r2SCAN with HSE06 band edges run on Ba2CaF6 in Immm, no. 71, K on the Ba site (K(Ba)) (remark: further charges may be stable) finished: PL FWHM (300 K, electron capture, initial charge 0) = 1.03 eV
r2SCAN run on Ti5Al2C3 in R-3m, no. 166 finished: G = 132 GPa, Young modulus = 310 GPa
r2SCAN+rVV10 run on TiRhCuGa in F-43m, +1.2% biaxial strain in the (111) plane finished: cell volume per atom = 13.9 Å^3/atom
r2SCAN run on In2W3O12 in Pbcn finished: ε∞ = 2.80, ionic dielectric constant = 2.85, RI = 1.67, optical anisotropy Δn = 0.023, electronic zero-frequency reflectivity R(0) = 0.063, electronic polarisability = 28.5 Å³ per formula unit
DD-RSH-CAM run on IrSF in P3m1, no. 156 finished: calculated bandgap = 2.50 eV
HSE06 run on SrMgCo(PO4)2 in P-1, no. 2 finished: maximum magnitude of the atomic-sphere moment μ(Co) = 2.58 μB
r2SCAN+rVV10 run on beta-cesium tin triiodide(221) surface finished: surface energy γ = 0.20 J/m^2
HSE06 run on alpha-cobalt(II) dicyanamide finished: ε∞ = 2.87, RI = 1.69, optical anisotropy Δn = 0.475, electronic zero-frequency reflectivity R(0) = 0.066, electronic polarisability = 14.4 Å³ per formula unit
r2SCAN run on Ba2Pd6InSi in R-3m, no. 166 finished: unscreened plasma frequency = 2.08 eV, root-mean-square Fermi velocity = 1.99 ×10⁵ m/s, ρλ = 31.2 ×10⁻¹⁶ Ω m², ħω_p,min = 1.73 eV, maximum plasma frequency = 2.24 eV, ρλ product along the best axis = 28.7 ×10⁻¹⁶ Ω m²
r2SCAN run on ScRu6P4 in P-6m2, no. 187 finished: total e–ph coupling constant = 0.45, share of the total EPC constant due to the three lowest-frequency phonon branches = 28 %, superconducting critical temperature Tc = 0.80 K, Tc^aniso = 1.2 K, critical temperature Tc estimated with McMillan's equation = 0.95 K, Tc^AD = 0.97 K
r2SCAN run on K3GdSb2O6 in P-3m1, no. 164 finished: average gadolinium spin moment with its induced spin polarisation included = 7 μB
r2SCAN+rVV10 run on Ra2Ca2Bi2O in I4/mmm, no. 139 finished: elastic constant C11 = 72.4 GPa, elastic constant C12 = 32.7 GPa, elastic constant C13 = 18.6 GPa, elastic constant C33 = 67.3 GPa, elastic constant C44 = 17.3 GPa, elastic constant C66 = 53.1 GPa